r2SCAN meta-GGA run on Hg3In3As2PSe3 in Cm, +4.5% biaxial strain in the (010) plane finished: lowest zone-center optical phonon frequency (negative if imaginary) = 25.70 cm-1
r²SCAN+rVV10 with HSE06 band edges run on Ge4As2Te7(0001)/BaSe3(101) heterojunction finished: valence-band offset (Ge4As2Te7 minus BaSe3) = 0.815 eV, conduction-band offset (Ge4As2Te7 minus BaSe3) = -0.878 eV
r2SCAN meta-GGA run on Ba4IrO6 in R-3c finished: density-of-states mass of conduction electrons = 21 m0, effective density of states for electrons at room temperature = 2.5e+21 cm^-3, spacing of the two lowest conduction bands in the spin channel of the CBM = 0.00 eV, effective hole mass = 4.8 m0, density-of-states mass m_d* for holes = 5.1 m0, valence band effective density of states N_v at room temperature = 2.9e+20 cm^-3
r2SCAN meta-GGA run on Y3Al5O12 in Ia-3d, no. 230, migration of the Sn interstitial, garnet, q = +2 finished: three-dimensional migration energy = 0.79 eV
r2SCAN meta-GGA run on Ca2Ni4IrSb3 in P-4m2, no. 115 finished: electronic DOS at the Fermi energy = 0.75 per eV per atom
AM05 run on ZrIrCu in Cmcm finished: density of states within about 0.2 eV of the Fermi energy = 0.576 states/eV per atom
HSE06 + SOC run on NaCdAs in Pnma, no. 62 finished: Seebeck coefficient S_c of the undoped material at room temperature = -243 μV K⁻¹, Seebeck coefficient S_c of the undoped material at 600 K = -150 μV K⁻¹, Seebeck coefficient S_c of the undoped material at 900 K = -125 μV K⁻¹
r²SCAN+rVV10 run on Im-3m Nb(100) on Cmc21 Si2N2O(010), fit 4 (remark: this method failed a lab check: work of separation) finished: interfacial work of separation = 2.92 J/m^2
HSE06 hybrid DFT run on Mg3ZnO4 in Cm, no. 8 finished: theoretical energy gap = 4.3 eV
r²SCAN+rVV10 run on Zn(In0.75Al0.25)2Te4 in I-4, no. 82, disordered solid solution finished: formation energy per atom = -0.5 eV atom⁻¹
HSE06 hybrid DFT run on BaPdF5(10-2) surface in C2/c, no. 15, terminated by 2 F, with BaPdF beneath, from the bulk band edges finished: surface ionization potential (IP) = 7.4 eV
r2SCAN meta-GGA run on Hf3Fe2 in P4/mmm, no. 123 finished: elastic stiffness constant C11 = 253 GPa, elastic stiffness constant C12 = 71.2 GPa, elastic stiffness constant C13 = 82.4 GPa, elastic stiffness constant C33 = 234 GPa, elastic stiffness constant C44 = 60.0 GPa, elastic stiffness constant C66 = 57.3 GPa
r2SCAN meta-GGA run on Sc2Ni6B in Fm-3m finished: average volume per atom = 12 Å³/atom
PET-MAD-S 1.6 (machine-learned potential) run on Al4Se3O2 in C2/m, no. 12 finished: lowest zone-center optical phonon frequency (negative if imaginary) = 38.58 cm-1
r2SCAN meta-GGA run on pyrite CuTe2 finished: unscreened plasma frequency = 3.26 eV, square root of the mean-square Fermi velocity = 4.10 ×10⁵ m/s, product of resistivity and mean free path = 20.3 ×10⁻¹⁶ Ω m²
r²SCAN+rVV10 run on BL TiCl3 (SG #151) finished: work of adhesion = 0.186 J/m^2, in-plane interlayer spring constant per unit area (k_∥) = 9.6 GPa/nm, vertical separation Δz from the lower layer's top atom to the upper layer's bottom atom = 3.073 Å